{"formula": "GeSi2", "sg": "P3m1", "xc": "PET-OMAD-S (machine-learned potential)", "volume of the unit cell [Å³]": 124.7, "number of atoms in the cell": 6}